DFT results

1. CuNbVO6 in P1, no. 1: DFT (PBEsol) cell volume 119.5 Å³, number of atoms in the cell 9
2. KTlO2 in R-3m, no. 166: DFT-LDA cell volume (hexagonal axes, Z = 3) 179.1 Å³
3. ScCuOSe in P4/nmm, no. 129: HSE06 hybrid DFT cell volume 118.9 Å³, number of formula units Z 2
4. Li2WO4 in I-4, no. 82: DFT (PBE) cell volume (Z = 2) 197.3 Å³
5. Ca2ScZrO6 in P21/c: r2SCAN meta-GGA cell volume (20 atoms) 255.6 Å³
6. LiSc2TaO6 in R3, no. 146: DFT (PBEsol) cell volume (hexagonal axes) 341.9 Å³, number of formula units Z 3, volume per atom 11.40 Å³
7. Pd3PtNi4Sn8 in I4mm, no. 107: r2SCAN meta-GGA cell volume 576.3 Å³, number of atoms in the cell 32, volume per atom 18.01 Å³
8. Mg2ZnCdO4 in I-4, no. 82: HSE06 hybrid DFT cell volume (16 atoms) 205.4 Å³, volume per atom 12.84 Å³
9. AuBr in Fm-3m, no. 225: WC cell volume (Z = 4) 183.5 Å³, volume per atom 22.94 Å³
10. Na2SO4-V: r²SCAN+rVV10 cell volume (56 atoms) 685.4 Å³
11. W3Se5S in Cm, no. 8: MACE-MPA-0+D3(BJ) (machine-learned potential) cell volume (18 atoms) 360.5 Å³, volume per atom 20.03 Å³
12. MnSeO3 in Pnma, no. 62: r²SCAN+U cell volume 248.4 Å³, number of atoms in the cell 20, volume per atom 12.42 Å³